First-principles data

Calculations on P63/mmc Ti2AlN(0001) on R-3m Ca2Pt3O8(0001) with r2SCAN+rVV10 (remark: this method failed a lab check: work of separation) yield a work of separation of 7.98 J/m².

Calculations on La2RuPd3As4 (space group P-4m2) with r2SCAN yield a mean Bader charge (La) of 1.62 e, a mean Bader charge (Ru) of -0.28 e, a mean Bader charge (Pd) of -0.47 e and a mean Bader charge (As) of -0.39 e.